MgIn2Te4 [R-3m] / r²SCAN+rVV10 / unit cell volume (hexagonal axes, Z = 3): 717.4 Å³
TaRhO₄ [I4₁md] / DFT-PBEsol / unit cell volume (Z = 4): 267.0 Å³